First-principles data

Q: What does r2SCAN+U give for Cu5O10As2 (P-1)?
A: The magnetic moment per formula unit is 0.00 μB.